laitakarite (Bi₄Se₃) by PBE+D3(BJ) => cell volume (hexagonal axes) 625.8 Å³, number of atoms in the cell 21
Ge1 Pd4 Si1 in P6̄m2, hexagonal by DFT (PBE) => cell volume V 89.36 Å³, number of formula units Z 1
AlB2N3 in Fmm2 by r2SCAN+rVV10 => volume of the conventional unit cell (Z = 4) 240.8 Å³, volume per atom 10.03 Å³
Ni2GaAlS5 in R3m by r2SCAN+rVV10 => unit cell volume (hexagonal axes, 27 atoms) 487.6 Å³
Co1 I2 O2 Rb4 in Immm, orthorhombic by r2SCAN+rVV10 => cell volume V 1245 Å³, number of formula units Z 4
Bi1 F1 Se2 Sr1 in P4/nmm, tetragonal by HSE06+D3 => volume of the conventional unit cell (10 atoms) 249.3 Å³
GeSi4 in R3m by DFT (PBEsol) => unit cell volume (hexagonal axes) 615.8 Å³, number of atoms in the cell 30
Bi1 Ca2 Sb2 in Immm, orthorhombic by rMS-RPBEl => unit cell volume (10 atoms) 312.5 Å³
Hf3W3Mo2N8 in Pm by PET-OMat-S (machine-learned potential) => cell volume V 172.9 Å³, number of formula units Z 1
Bi2 O5 Sn2 in P2₁, monoclinic by r2SCAN+rVV10 => unit cell volume (72 atoms) 1184 Å³
O5 Sc1 Ti1 Y1 in Pnma, orthorhombic by HSE06 hybrid DFT => unit-cell volume (32 atoms) 397.8 Å³, volume per atom 12.43 Å³
Be₂SiO₄ (beryllium silicate) in Pnma, orthorhombic by r2SCAN meta-GGA => unit-cell volume (28 atoms) 243.6 Å³, volume per atom 8.700 Å³
bcc lithium metal by DFT-LDA => volume of the conventional unit cell 37.02 Å³, number of atoms in the cell 2
PbSe2 in I4/mcm by HSE06 hybrid DFT => unit-cell volume (12 atoms) 325.2 Å³
In2 La1 S6 Y1 in Pmn2₁, orthorhombic by DFT-LDA => unit cell volume (Z = 2) 432.4 Å³
GaSc5N6 in P-3m1 by MACE-MPA-0 (machine-learned potential) => unit-cell volume 134.0 Å³, number of atoms in the cell 12
C15 yttrium dialuminide by DFT (PBEsol) => unit cell volume (Z = 8) 475.9 Å³, volume per atom 19.83 Å³
L11 NiCu by r2SCAN meta-GGA => volume of the conventional unit cell (hexagonal axes) 65.05 Å³, number of atoms in the cell 6, volume per atom 10.84 Å³
Cd1 Hg1 Mg1 Te4 Zn1 in Aem2, orthorhombic by DFT (PBE) => unit cell volume (32 atoms) 1092 Å³, volume per atom 34.12 Å³
Si8Ge7C in F-43m by GFN1-xTB (tight binding) => volume of the conventional unit cell (Z = 4) 1362 Å³, volume per atom 21.29 Å³
MoS₃ (molybdenum trisulphide) in Imma, orthorhombic by r2SCAN+SOC => unit-cell volume (16 atoms) 308.6 Å³, volume per atom 19.29 Å³
Hg4 S1 Se1 Te2 in Cm, monoclinic by Stillinger-Weber (force field) => conventional cell volume 478.8 Å³, number of atoms in the cell 16
Nb1 Se6 V2 in P3̄1m, trigonal by r2SCAN+rVV10 => unit cell volume 192.6 Å³, number of formula units Z 1
Co1 F4 Li1 Na1 in Cmcm, orthorhombic by DFT (PBE) => volume of the conventional unit cell 345.5 Å³, number of formula units Z 4
Ag2ICl in P4/mmm by GFN1-xTB (tight binding) => cell volume V (4 atoms) 102.7 Å³, volume per atom 25.68 Å³
CsI in Fm-3m by PET-OMat-S (machine-learned potential) => volume of the conventional unit cell (8 atoms) 485.8 Å³
Si8GeCSn6 in Cm by DFT (PBEsol) => unit cell volume (Z = 2) 759.0 Å³, volume per atom 23.72 Å³
Hg2 Se1 Te1 in P3m1, trigonal by WC => cell volume V (4 atoms) 127.6 Å³
Zr2BAs in Cmcm by r2SCAN meta-GGA => conventional cell volume 270.8 Å³, number of formula units Z 4
Sc4C2SbP in P-6m2 by r2SCAN+rVV10 => conventional cell volume (Z = 1) 134.5 Å³
Ag6 F9 V2 in P1, triclinic by r2SCAN+U => unit cell volume (34 atoms) 474.3 Å³, volume per atom 13.95 Å³
Ba3 O8 P2 in R3̄m, rhombohedral by DFT (PBEsol) => cell volume (hexagonal axes, 39 atoms) 569.7 Å³, volume per atom 14.61 Å³